Simulation summary

r2SCAN+rVV10 predicts that CuGa2Te4 (I-42m) has a redness a* less yellowness b* of 2.6.